DFT results

formula & symmetry & case & theory & remark & result \\
\hline
Cu(110) [Fm-3m]/Sr2Nb2O7(010) [Cmc2_1] interface & - & - & r2SCAN+rVV10 & - & minimum distance across the interface d_min 1.99 Å; interfacial dipole 0.775 eV \\
amorphous hafnium aluminum lanthanum zirconium oxide (Hf0.42Al0.25La0.21Zr0.12O1.77) & - & - & r2SCAN+rVV10 & a learned potential made the glass & ⟨Z*⟩ of Al 2.93 e; ⟨Z*⟩ of Hf 4.80 e; ⟨Z*⟩ of La 4.20 e; ⟨Z*⟩ of O -2.38 e; ⟨Z*⟩ of Zr 4.92 e \\
tetragonal SnTeU & No. 129 & - & r2SCAN+rVV10 & - & U 6d PDOS per atom integrated over occupied states 2.6; U 5f PDOS per atom integrated over occupied states 3.0; centre of gravity of the occupied U 5f states with respect to the Fermi energy -0.41 eV; Sn 5s PDOS per atom integrated over occupied states 1.3; centre of gravity of the occupied Sn 5s states with respect to the Fermi energy -6.94 eV; Sn 5p PDOS per atom integrated over occupied states 2.6 \\
a-ITZO (Sn:In:Zn = 68:21:11) & - & - & r2SCAN+rVV10 & a learned potential made the glass & mass density 6.638 g/cc; Young modulus 122.494 GPa; average coordination number of the cations 5.667; average bond length 2.082 Å; formation energy per atom (E_form) -1.744 eV atom⁻¹ \\
monoclinic Ag2F9Rb3Sr & No. 12 & - & DFT-r2SCAN & - & main component Vzz of the EFG tensor at Ag 4.19 ×10²¹ V/m²; η of the EFG at Ag 0.07; main component Vzz of the EFG tensor at Sr -3.98 ×10²¹ V/m²; η of the EFG at Sr 0.31; magnitude of the Sr quadrupole coupling constant 29.4 MHz; highest Sr NQR frequency 4.86 MHz \\
hexagonal PdZn5 & No. 189 & - & DFT-PBEsol & - & c-axis resistivity scaling figure of merit (ρ0λ) 8.133 10⁻¹⁶ Ω m² \\
Co2Sb2O5 & Pbam & - & r2SCAN+U+rVV10 & - & mean atomic volume 14 A^3/atom \\
Ca2CrN2 & C2/m & - & DFT-r2SCAN & - & average partial charge on calcium by Bader partitioning 1.39 e; average partial charge on chromium by Bader partitioning 0.68 e; average partial charge on nitrogen by Bader partitioning -1.73 e \\
monoclinic P2Se6Sn2 & No. 14 & interstitial H atom & DFT-HSE06 & further charges may be stable & (+/−) level relative to the valence band maximum 1.06 eV; (+/−) level's depth below the conduction band minimum 0.65 eV \\
orthorhombic CrFeZr & No. 38 & - & DFT-r2SCAN & - & resistivity–mean free path product along the worst axis 35.3 ×10⁻¹⁶ Ω m²; degree of transport spin polarisation -9 % \\
triclinic AlAs2Li3Mo2O14 & No. 2 & conduction-band electrons & r2SCAN + spin-orbit coupling & - & Seebeck coefficient at room temperature and a carrier concentration of 1e+18 cm⁻³ -698 uV/K; Seebeck coefficient at room temperature and a carrier concentration of 1e+19 cm⁻³ -499 uV/K; Seebeck coefficient at room temperature and a carrier concentration of 1e+20 cm⁻³ -304 uV/K; Seebeck coefficient at room temperature and a carrier concentration of 1e+21 cm⁻³ -126 uV/K \\
Bi2O3(010) [P2_1/c]/BiGaO3(001) [Pcca] heterointerface & - & - & r2SCAN+rVV10 with HSE06 band edges & - & valence band step from the substrate to the film 0.438 eV; conduction band step from the substrate to the film 0.557 eV \\